At the r2SCAN level, CaAg₆O₈ [#225] shows a unit cell volume (Z = 4) of 973.8 Å³ and a volume per atom of 16.23 Å³.

At the r2SCAN level, Rh₂PtZn [#12] shows a unit cell volume of 112.0 Å³, a number of atoms in the cell of 8 and a volume per atom of 14.00 Å³.

At the r2SCAN level, Mg₃HfTi₂Pd₆ [#65] shows a unit cell volume (24 atoms) of 395.6 Å³.

According to r2SCAN, Mn₃Fe₂Se₆ [#157] has a volume of the conventional unit cell (Z = 1) of 279.5 Å³.

According to PBEsol, BaSrPdPtH₈ [#8] has a unit cell volume (24 atoms) of 304.7 Å³.

According to LDA, Sr4SeTe3 [Cmmm] has a volume of the conventional unit cell (16 atoms) of 531.1 Å³.

At the PET-OMAD-S (machine-learned potential) level, Cs2CdSnCl6 [P4/mmm] shows a volume of the unit cell of 308.2 Å³ and a number of formula units Z of 1.

At the r2SCAN level, BaSrZnAs₂ [#36] shows a conventional cell volume (Z = 4) of 577.7 Å³.

According to r2SCAN, BePbZn2S4 [I-42m] has a unit cell volume (Z = 2) of 332.8 Å³.

According to r2SCAN, BaSc₂As₂O [#123] has a volume of the conventional unit cell of 132.3 Å³ and a number of formula units Z of 1.

At the PBEsol level, Ca₃In [#63] shows a volume of the conventional unit cell (Z = 4) of 551.4 Å³.

According to PET-OMat-S (machine-learned potential), InGaNAs [#160] has a unit cell volume (hexagonal axes, 12 atoms) of 234.1 Å³.